Y3Au2Ag3 (P-62m) by r²SCAN => unit-cell volume (8 atoms) 181.3 Å³, volume per atom 22.66 Å³